Calculated properties

crystal & symmetry & case & method & remark & result & measured \\
\hline
KNaTl2Cl8 & I-4 & - & r²SCAN+rVV10 & - & hull distance 12 meV/atom; atomisation energy per atom 2.81 eV/atom; D_calc 3.78 g cm⁻³; E_form (SOC) -1.362 eV/atom & - \\
Ni3InN & Pm-3m & (310) surface plane, spin polarization neglected & r2SCAN & - & specific surface energy 1.4 J m⁻² & - \\
InAsS & P21/m & - & r²SCAN+SOC & The undoped crystal's own electrons and holes change the coefficient by 10 μV/K or more up to 10²⁰ per cm³ at 300 K, up to 10²⁰ at 600 K and up to 10²⁰ at 900 K, and the second set's often at heavier doping and lower temperature too. Those values, of which some even have their sign reversed, hang on the overlap, and on giving electrons and holes the same relaxation time. r2SCAN can close a real gap. HSE06 gives these bands no gap & undoped electrical conductivity over relaxation time at 600 K 32 ×10¹⁸ per Ω m s; undoped electrical conductivity over relaxation time at 900 K 38 ×10¹⁸ per Ω m s & - \\
C8H6O2 & P21/c & - & r²SCAN+rVV10 & - & electron effective mass 4.70 m0 & - \\
Sc2Cu3Al5 & Cmc21 & - & r2SCAN & - & Sc 3d partial density of states at the Fermi level per eV per Sc atom 0.77; Cu 3d partial density of states at the Fermi level per eV per Cu atom 0.066; Al 3p partial density of states at the Fermi level per eV per Al atom 0.27 & - \\
Sc6IrTeSe & P-62c & - & BEEF-vdW & - & calculated VBM–CBM gap 0.0 eV & - \\
MgO & - & (Al_Mg + Na_Mg) complex & HSE06 & shallow levels aren't counted & most favorable charge state for all EF from VBM to CBM 0 e & - \\
monolayer HfS2 on NbS2 & - & - & r²SCAN+rVV10 & - & unrelaxed separation energy per unit area 0.258 J m⁻²; interfacial spacing 3.27 Å; contact work function 6.29 eV; vacuum-level shift ΔE_vac upon sheet adsorption -0.122 eV & - \\
Si0.89Ba0.11Ox glass & - & - & r²SCAN+rVV10 & a learned potential made the glass & average Z*(Ba) 2.56 e; average Z*(O) -1.65 e; average Z*(Si) 3.18 e & - \\
Ga2F3 & C2/m & at 4 GPa & HSE06 & - & average volume per atom 14 A^3/atom & - \\
PbGe2O6 & P-31m & (11-22) surface plane & r2SCAN & - & specific surface energy 1.3 J m⁻² & - \\
Mg30CdZnO32 & P4/mmm & - & r2SCAN & - & lattice contribution to the thermal conductivity along a at 300 K (Boltzmann transport, r2SCAN functional) 21.61 W/m-K; r2SCAN lattice thermal conductivity κL in the b direction at 300 K from the phonon Boltzmann equation 21.61 W/m-K; lattice thermal conductivity κL in the c direction at 300 K from the phonon BTE with the r2SCAN functional 20.42 W/m-K; κ-weighted median phonon MFP (r2SCAN, BTE, 300 K) 323.9 nm; lattice contribution to the thermal conductivity at 300 K (directional average, single isotope per element, r2SCAN + BTE) 22.12 W/m-K; τ_4ph⁻¹/τ_tot⁻¹ for heat-carrying modes (r2SCAN-BTE, T = 300 K) 3.6 % & - \\
OsCl4F2 & P-1 & - & r²SCAN+rVV10 & - & magnetic moment at the Os site 0.91 Bohr magnetons; magnetic moment at the F site 0.12 Bohr magnetons & - \\
SmRu2CP & Cmcm & ruthenium-99 Mössbauer spectra & r2SCAN & - & chemical isomer shift of Ru relative to ruthenium metal -0.27 mm/s; electric quadrupole interaction parameter eQV_zz for ruthenium 0.38 mm/s; Ru-site Vzz 4.92 ×10²¹ V/m²; EFG asymmetry (Ru) 0.85 & - \\
Co3Pd4Ni & Pmm2 & under uniaxial strain of -1% in the [010] direction & PBEsol+DMFT & - & largest persistent d-electron local moment in the paramagnet 1.736 Bohr magnetons; largest instantaneous d-shell magnetic moment 1.939 Bohr magnetons & - \\
KUNb6Cl18 & R3 & - & r²SCAN+U & - & K-site Vzz 0.25 ×10²¹ V/m²; EFG asymmetry (K) 0.00; size of the K NMR quadrupolar coupling CQ 0.358 MHz; max. NQR freq. (K) 0.179 MHz & - \\
LaPt2Ge2 & I4/mmm & - & HSE12 & - & calculated VBM–CBM gap 0.0 eV & LaPt2Ge2 (P21/c): band gap 0 eV (a metal, no gap) \\
ZrV2Mo & Immm & - & r2SCAN & - & absorption cross section per unit volume of a small sphere in water from 400 to 700 nm 11 μm²/μm³; absorption cross section per unit volume of a small sphere in water from 700 to 1350 nm 4.5 μm²/μm³ & - \\
chalcopyrite MgGeAs2 & - & C_As & r²SCAN with HSE06 band edges & - & (0/1-) thermodynamic transition level above the valence band edge 0.03 eV; (0/1-) thermodynamic transition level below the conduction band edge 1.48 eV & - \\
NZP-type BaZr4(PO4)6 & - & - & r2SCAN & - & electron DOS effective mass 9.1 m0; Nc at 300 K 6.9e+20 cm⁻³; CB1–CB2 separation 0.00 eV; mh* 19 m0; valence-band density-of-states effective mass 19 m0; effective valence band density of states (300 K) 2.1e+21 cm⁻³ & - \\
Cs2Na2ThSe4 & C2/m & - & r²SCAN+rVV10 & - & DOS-weighted average of E − E_VBM over occupied Se 4p states -0.99 eV & - \\
Ni5Pt3 & P4/mmm & - & PBEsol & - & electron-phonon resistivity at 300 K 4 uOhm cm & - \\
PbEuTe2 & P4/mmm & - & r²SCAN+rVV10 shifted to the HSE06 gap & - & no(589 nm) 3.38; refractive index at 589 nm for light polarized along c 3.07 & - \\
Li3CmSe3 & R-3 & - & HSE06 & - & calculated direct band gap 3.81 eV; calculated SOC-corrected band gap 3.06 eV & - \\
CsCeCuS3 & Cmcm & - & r²SCAN+rVV10 & - & electron effective mass 27.00 m0 & - \\
Y3RuO6 & R-3 & - & HSE06 & - & calculated direct band gap 2.20 eV & - \\
Sr4Ca8Mg & C2/m & - & r2SCAN & - & distance between the nearest calcium and magnesium atoms 3.43 Å; distance between the nearest strontium and magnesium atoms 3.71 Å; NN Ca–Ca separation 3.72 Å; distance between the nearest strontium and calcium atoms 3.96 Å & - \\
CoSi2 on diamond(111) & - & - & r2SCAN & - & energy per unit interface area 3.42 J m⁻² & - \\
Ga6Al2Se5S3 & P3m1 & at 3 GPa & HSE06+D3 & - & calculated minimum vertical band gap 2.432 eV & - \\
ScInAlN3 & P3m1 & +2.4% [0001] uniaxial strain, lateral dimensions fixed & HSE06 & - & calculated minimum vertical band gap 1.855 eV & - \\
A-site-ordered perovskite NaCu3Ru4O12 & - & - & r2SCAN & - & saturation magnetisation μ_0M_s 0.35 T; spin polarization of the density of states at the Fermi level -100 % & - \\
TiMo3Fe8 & P3m1 & - & r²SCAN+SOC & - & spin magnetization 1.51 T & - \\